Calculated properties

Lu2TeO6 (space group #136) / PBEsol, harmonic, at constant volume / isochoric heat capacity at T = 298 K from harmonic lattice dynamics (DFT-PBEsol): 173.7 J/(mol K)
V2H (space group #134), element: H / PBEsol, harmonic / ratio of upper to lower edge frequency of the lowest phonon band gap (PBEsol, 1 if no gap): 3.09 / ZPE (PBEsol): 121.3 meV atom⁻¹ / phonon entropy at 298 K calculated with the PBEsol functional: 53.4 J/(mol K) / isochoric heat capacity at T = 298 K from harmonic lattice dynamics (DFT-PBEsol): 46.8 J/(mol K) / PBEsol hydrogen phonon band center: 1503 cm^-1
Ti3B4Sb (space group #187), element: Sb / PBEsol, harmonic, at constant volume / isochoric heat capacity at T = 298 K from harmonic lattice dynamics (DFT-PBEsol): 136.8 J/(mol K)
NiV2Se4 (space group #12), double counting: fixed, kelvin: 600 / PBEsol+DMFT at 600 K with a fixed double counting / magnetic-ion share of the DMFT DOS at the gap edge where that share is smaller (0 if gapless or if a wide band sets the gap): 0.0 % / electronic heat capacity coefficient by DMFT: 53.2 mJ/(mol K²)
La2MgRu (space group #225) / a learned potential, quasi-harmonic to first order, at constant pressure, on a structure that the potential relaxed and DFT didn't / MLIP-predicted specific heat at constant pressure at 300 K: 97.6 J/(mol K)
LaLuV2O8 (space group I-4m2) / GGA-PBEsol / mean electronic dielectric constant ε∞: 4.396 / mean linear expansion coefficient α at 300 K: 3.581 10⁻⁶/K / Grüneisen constant γ at 300 K: 0.597 / isobaric heat capacity at 300 K: 226.7 J/(mol K) / absolute entropy at 298.15 K: 253.8 J/(mol K) / long-wavelength refractive index n∞ averaged over polarisation directions: 2.097
Rb2MnF6 (space group #225) / PBEsol, harmonic / ratio of upper to lower edge frequency of the lowest phonon band gap (PBEsol, 1 if no gap): 1.65 / ZPE (PBEsol): 46.4 meV atom⁻¹ / phonon entropy at 298 K calculated with the PBEsol functional: 286.2 J/(mol K) / isochoric heat capacity at T = 298 K from harmonic lattice dynamics (DFT-PBEsol): 190.8 J/(mol K) / DFT-PBEsol octahedral libration (tilt) frequency (imaginary values given as negative): 61 cm^-1
wurtzite BeO (space group P63mc) / r2SCAN, harmonic, at constant volume / harmonic heat capacity CV at 298 K (r2SCAN): 25.0 J/(mol K); vs measured: heat capacity = 25 J/(mol K) (ceramic, BeO > 99%)
NiAs-type SnCu (space group #194) / GGA-PBEsol / wavenumber of the lowest-lying optical phonon at the Brillouin zone centre (negative if imaginary): 115.1 cm^-1 / mean linear expansion coefficient α at 300 K: 15.71 10⁻⁶/K / in-plane (⊥ c) coefficient of linear thermal expansion at 300 K: 15.71 10⁻⁶/K / αc at 300 K: 15.72 10⁻⁶/K / Grüneisen constant γ at 300 K: 1.966 / isobaric heat capacity at 300 K: 49.88 J/(mol K)
ordered LiBr0.75Cl0.25 (space group #121) / PBEsol, quasi-harmonic to first order, at constant pressure, with the electrons' part, if any / heat capacity at constant pressure at 300 K by PBEsol: 46.2 J/(mol K)
VZn3 (space group Pm-3m) / GGA-PBEsol / wavenumber of the lowest-lying optical phonon at the Brillouin zone centre (negative if imaginary): 160.9 cm^-1 / mean linear expansion coefficient α at 300 K: 12.43 10⁻⁶/K / Grüneisen constant γ at 300 K: 1.708 / isobaric heat capacity at 300 K: 96.44 J/(mol K) / absolute entropy at 298.15 K: 122.88 J/(mol K)
LaGaGe (space group P3m1), temperature: 300 / self-consistent phonons (a learned potential corrected by r2SCAN, on DFT's structure as the potential relaxed it when warm) / SCPH vibrational entropy S_vib at 300 K (r2SCAN-corrected potential): 113.7 J/(mol K) / lowest temperature of dynamical stability from SCPH with an r2SCAN-corrected MLIP: 0.0 K / σ^A (300 K, SCPH, r2SCAN-corrected MLIP, no zero-point motion): 0.18
Mo4PdP5 (space group #194) / a learned potential, quasi-harmonic to first order, at constant pressure, on a structure that the potential relaxed and DFT didn't / MLIP-predicted specific heat at constant pressure at 300 K: 216 J/(mol K)
MgSc3B8 (space group #191) / PET-OMAD-S (machine-learned potential) / mean linear expansion coefficient α at 300 K: 6.899 10⁻⁶/K / Grüneisen constant γ at 300 K: 1.238 / isobaric heat capacity at 300 K: 196.7 J/(mol K) / absolute entropy at 298.15 K: 137.4 J/(mol K)
Nd2InGe2 (space group P4/mbm) / PBEsol, harmonic / phonon entropy at 298 K calculated with the PBEsol functional: 205.5 J/(mol K) / lowest cell-doubling zone-boundary phonon frequency from PBEsol (imaginary frequencies given as negative): 46 cm^-1 / highest Γ-point phonon frequency without LO-TO splitting (PBEsol): 218 cm^-1 / average phonon frequency (PBEsol): 119 cm^-1 / ZPE (PBEsol): 22.1 meV atom⁻¹ / ratio of upper to lower edge frequency of the lowest phonon band gap (PBEsol, 1 if no gap): 1.11
K4Mg4H3F9 (space group #223) / r2SCAN, quasi-harmonic to first order, at constant pressure, with the electrons' part, if any / CP (r²SCAN, T = 300 K): 400 J/(mol K)